Calculated properties

Q: What does vdW-DF2 give for rutile-type SiO₂?
A: The unit-cell volume (6 atoms) is 50.01 Å³.

Task: estimate the r2SCAN result for Ca4Ni3C5 in C2/m.
Answer: unit-cell volume (24 atoms) 372.2 Å³

Q: What does optPBE-vdW give for tetragonal La₃LuAu₄O₄ in I4mm, tetragonal?
A: The unit-cell volume (Z = 2) is 483.7 Å³.

Q: What does r2SCAN50 give for rhombohedral BiCrF₆ in R3̄, rhombohedral?
A: The unit-cell volume (hexagonal axes) is 377.2 Å³ and the number of atoms in the cell is 24.

Q: What does r2SCANh give for orthorhombic CaIn₂O₄ in Cmcm, orthorhombic?
A: The unit-cell volume is 350.9 Å³ and the number of formula units Z is 4.

Q: What does LDA give for MoP in P-6m2?
A: The unit-cell volume (2 atoms) is 27.95 Å³.

Task: estimate the PET-OMat-S+D3(BJ) (machine-learned potential) result for Na2RbRhCl6 in R3.
Answer: unit-cell volume (hexagonal axes) 781.4 Å³ and number of atoms in the cell 30

Q: What does PBEsol give for tetragonal ordered InSb₀.₅As₀.₅ in P4̄m2, tetragonal?
A: The unit-cell volume is 124.4 Å³ and the number of atoms in the cell is 4.

Q: What does PBEsol give for SrSiOSe2 in P212121?
A: The unit-cell volume is 457.4 Å³ and the number of formula units Z is 4.

Q: What does r2SCAN+rVV10 give for Sr3GeO5 in R3m?
A: The unit-cell volume (hexagonal axes, Z = 3) is 409.9 Å³.

Q: What does r2SCAN give for tetragonal Rb₂K₄O in I4/mmm, tetragonal?
A: The unit-cell volume is 839.0 Å³ and the number of formula units Z is 2.

Task: estimate the HSE06+D3 result for triclinic C₈H₇BrSe₂ in P1̄, triclinic.
Answer: unit-cell volume 484.8 Å³ and number of formula units Z 2

Task: estimate the r2SCAN+U+rVV10 result for triclinic FeSnSe₂O₆ in P1̄, triclinic.
Answer: unit-cell volume (80 atoms) 1134 Å³

Q: What does PBEsol give for orthorhombic BaCd₂Sb₂ in Cmc2₁, orthorhombic?
A: The unit-cell volume is 609.1 Å³ and the number of atoms in the cell is 20.

Q: What does r2SCAN+rVV10 give for orthorhombic RbGe₂SiP₃ in Pmc2₁, orthorhombic?
A: The unit-cell volume (Z = 2) is 361.5 Å³ and the volume per atom is 25.82 Å³.

Q: What does r2SCAN give for orthorhombic Nd₄Pd₃Ga in Pmm2, orthorhombic?
A: The unit-cell volume is 198.2 Å³ and the number of atoms in the cell is 8.

Q: What does HSE06 give for rhombohedral Sr₂NI in R3̄m, rhombohedral?
A: The unit-cell volume (hexagonal axes, Z = 3) is 323.1 Å³.

Task: estimate the HSE06 result for cubic Lu₄NO₃ in Pm3̄m, cubic.
Answer: unit-cell volume 103.6 Å³ and number of atoms in the cell 8

Task: estimate the r2SCAN+U result for K3CrO4 in Pnma.
Answer: unit-cell volume 544.0 Å³ and number of formula units Z 4

Q: What does SevenNet-l3i5 (machine-learned potential) give for Sr2AlNbO6 in I4/m (remark: doubtful)?
A: The unit-cell volume (Z = 2) is 244.7 Å³.

Q: What does PET-OMAD-S (machine-learned potential) give for cubic SiAsN in P2₁3, cubic?
A: The unit-cell volume is 145.1 Å³, the number of formula units Z is 4 and the volume per atom is 12.09 Å³.

Q: What does HSE06 give for triclinic Ti₂TaMoC₃ in P1̄, triclinic?
A: The unit-cell volume is 162.1 Å³ and the number of atoms in the cell is 14.

Task: estimate the PBEsol result for hexagonal diamond Si in P6₃/mmc, hexagonal.
Answer: unit-cell volume (4 atoms) 80.22 Å³

Task: estimate the r2SCAN+rVV10 result for BaLa2O4 in R-3m.
Answer: unit-cell volume (hexagonal axes, Z = 3) 370.2 Å³ and volume per atom 17.63 Å³